First-principles data

Task: estimate the HSE06 result for Mg2CdPbSeTe3 [Pm, No. 6].
Answer: unit cell volume 273.2 Å³ and number of atoms in the cell 8

Task: estimate the MACE-MPA-0 (machine-learned potential) result for c-indium oxide.
Answer: unit cell volume (80 atoms) 1092 Å³ and volume per atom 13.65 Å³

Task: estimate the HSE06 result for Li2Y2CdTe5 [P3m1, No. 156].
Answer: unit cell volume 300.0 Å³, number of formula units Z 1 and volume per atom 30.00 Å³

Task: estimate the GGA-PBEsol result for MgIn2ZnSn2 [Ibam].
Answer: unit cell volume 578.4 Å³, number of formula units Z 4 and volume per atom 24.10 Å³

Q: What does LAK give for CaIn2As [P4/mmm, No. 123]?
A: The unit cell volume (Z = 1) is 105.1 Å³.

Task: estimate the PET-OMat-S (machine-learned potential) result for Sc5Al3 [I4/mcm, No. 140].
Answer: unit cell volume 683.0 Å³ and number of atoms in the cell 32

Q: What does PET-OMat-S (machine-learned potential) give for wurtzite zinc telluride [P6_3mc, No. 186]?
A: The unit cell volume (4 atoms) is 118.3 Å³ and the volume per atom is 29.57 Å³.

Q: What does MACE-MPA-0 (machine-learned potential) give for Au5Sn [R32]?
A: The unit cell volume (hexagonal axes) is 342.2 Å³ and the number of formula units Z is 3.

Q: What does r²SCAN give for scandium niobate [P-42_1m, No. 113]?
A: The unit cell volume (12 atoms) is 142.3 Å³ and the volume per atom is 11.86 Å³.

Task: estimate the PET-OMat-S (machine-learned potential) result for Ti4ZrN5 [R-3m].
Answer: unit cell volume (hexagonal axes) 303.6 Å³ and number of atoms in the cell 30

Q: What does r²SCAN give for ZrSiC2 [Pmm2]?
A: The unit cell volume is 50.47 Å³ and the number of formula units Z is 1.

Task: estimate the GGA-PBEsol result for Sr2LiAgIn4Si2 [Amm2].
Answer: unit cell volume (Z = 2) 466.3 Å³

Q: What does PET-OMAD-S (machine-learned potential) give for ordered Hf0.5Zr0.5O2 [P2_1/m, No. 11]?
A: The unit cell volume (12 atoms) is 138.0 Å³.

Task: estimate the PET-OMat-S+D3(BJ) (machine-learned potential) result for In3Se2S [Cm].
Answer: unit cell volume 678.8 Å³ and number of atoms in the cell 24

Task: estimate the r²SCAN result for HfNi5Al4 [P4/mmm, No. 123].
Answer: unit cell volume (Z = 1) 125.1 Å³

Task: estimate the vdW-DF3-opt2 result for rock salt magnesium oxide.
Answer: unit cell volume 75.28 Å³, number of atoms in the cell 8 and volume per atom 9.410 Å³

Task: estimate the r²SCAN result for HfW2C3 [P-3m1, No. 164].
Answer: unit cell volume (Z = 1) 65.76 Å³ and volume per atom 10.96 Å³

Q: What does HSE06 give for Sr2Mg2Au2Si3Ge [C2]?
A: The unit cell volume is 415.8 Å³ and the number of formula units Z is 2.

Q: What does SevenNet-0 (machine-learned potential) give for Ta8Nb2VMo [I4/mmm]?
A: The unit cell volume (24 atoms) is 425.1 Å³ and the volume per atom is 17.71 Å³.

Q: What does r²SCAN+D3(BJ) give for GeGaAsS [P3m1, No. 156]?
A: The unit cell volume (4 atoms) is 91.87 Å³ and the volume per atom is 22.97 Å³.

Q: What does r²SCAN+rVV10 give for Ag3Ga2P3 [C2/m, No. 12]?
A: The unit cell volume (64 atoms) is 1231 Å³.

Q: What does GGA-PBEsol give for ScHf2NbO8 [I-4, No. 82]?
A: The unit cell volume (24 atoms) is 260.1 Å³ and the volume per atom is 10.84 Å³.

Task: estimate the GGA-PBEsol result for Zn5S3TeSe [P1, No. 1].
Answer: unit cell volume 213.6 Å³ and number of formula units Z 1

Q: What does r²SCAN give for RuRhAl2 [P4/mmm]?
A: The unit cell volume is 53.27 Å³ and the number of formula units Z is 1.

Q: What does r²SCAN+U give for FeB3O6 [P-1, No. 2]?
A: The unit cell volume (20 atoms) is 211.0 Å³.

Q: What does r²SCAN give for SrGe2Sb2 [C2/m, No. 12]?
A: The unit cell volume is 286.8 Å³ and the number of atoms in the cell is 10.

Task: estimate the PBE+D3 result for LiSrAlIn2P4 [P-42m].
Answer: unit cell volume (9 atoms) 224.6 Å³

Task: estimate the r²SCAN result for Ca3NiCu [P2_1/m, No. 11].
Answer: unit cell volume 257.4 Å³ and number of atoms in the cell 10

Task: estimate the r²SCAN result for Mg2CoGa3 [Cmcm].
Answer: unit cell volume (Z = 4) 375.4 Å³

Q: What does rev-vdW-DF2 give for SnMoS4 [P3m1]?
A: The unit cell volume (Z = 1) is 122.4 Å³.

Task: estimate the r²SCAN+rVV10 result for Cd2Al6Te11 [P21].
Answer: unit cell volume 1225 Å³, number of atoms in the cell 38 and volume per atom 32.24 Å³

Task: estimate the PET-OMat-S (machine-learned potential) result for Cr4Mo3 [C2/m].
Answer: unit cell volume (Z = 2) 188.8 Å³